Calculated properties

TlPbDyBr$_{6}$ (P$\bar{3}$1c, No. 163) | r2SCAN+rVV10 (remark: 4f levels left out) | distance to the convex hull 30 meV atom⁻¹ | ρ 5.27 g/cm3 | formation enthalpy with spin-orbit coupling -1.447 eV per atom
C$_{10}$H$_{22}$PPt (P$\bar{1}$, No. 2) | r2SCAN+rVV10 | distance to the convex hull 97 meV atom⁻¹ | cohesive energy E$_{c}$ 4.21 eV per atom | ρ 2.13 g/cm3 | formation enthalpy with spin-orbit coupling -0.147 eV per atom
Cs4RaCl6 (R-3c) | r2SCAN+rVV10 | distance to the convex hull 67 meV atom⁻¹ | cohesive energy E$_{c}$ 3.60 eV per atom | ρ 3.73 g/cm3 | formation enthalpy with spin-orbit coupling -2.446 eV per atom
K$_{2}$Pa(PO$_{4}$)$_{2}$ (P$\bar{3}$, No. 147) | r²SCAN | distance to the convex hull 0.0 meV atom⁻¹ | cohesive energy E$_{c}$ 5.71 eV per atom | ρ 3.69 g/cm3 | formation enthalpy with spin-orbit coupling -2.821 eV per atom
MnAt$_{2}$ (P$\bar{3}$m1, No. 164) | r2SCAN+rVV10 | distance to the convex hull 0.0 meV atom⁻¹ | ρ 7.27 g/cm3 | formation enthalpy with spin-orbit coupling -0.448 eV per atom
CuMg$_{2}$TeO$_{6}$ (P1, No. 1) | r2SCAN+U | distance to the convex hull 39 meV atom⁻¹ | ρ 5.22 g/cm3 | formation enthalpy with spin-orbit coupling -1.895 eV per atom
RbH$_{3}$ (R3m, No. 160) | r²SCAN | distance to the convex hull 53 meV atom⁻¹ | cohesive energy E$_{c}$ 2.01 eV per atom | ρ 1.97 g/cm3
K$_{2}$TlCrI$_{6}$ (R$\bar{3}$, No. 148) | r2SCAN+U+rVV10 | distance to the convex hull 59 meV atom⁻¹ | ρ 4.48 g/cm3 | formation enthalpy with spin-orbit coupling -0.964 eV per atom
NaBa$_{3}$SbS$_{6}$ (R$\bar{3}$c, No. 167) | r2SCAN+rVV10 | distance to the convex hull 0.0 meV atom⁻¹ | cohesive energy E$_{c}$ 4.32 eV per atom | ρ 4.24 g/cm3 | formation enthalpy with spin-orbit coupling -1.672 eV per atom
CaY$_{2}$Ge$_{4}$O$_{12}$ (Cmme, No. 67) | r²SCAN | distance to the convex hull 14 meV atom⁻¹ | cohesive energy E$_{c}$ 5.75 eV per atom | ρ 4.57 g/cm3
Na$_{7}$O$_{2}$(PO$_{4}$) (Ibam, No. 72) | r²SCAN | distance to the convex hull 43 meV atom⁻¹ | cohesive energy E$_{c}$ 3.89 eV per atom | ρ 2.48 g/cm3
TlBaPSe$_{4}$ (P2$_{1}$/m, No. 11) | r2SCAN+rVV10 | distance to the convex hull 9 meV atom⁻¹ | cohesive energy E$_{c}$ 3.67 eV per atom | ρ 5.52 g/cm3 | formation enthalpy with spin-orbit coupling -0.942 eV per atom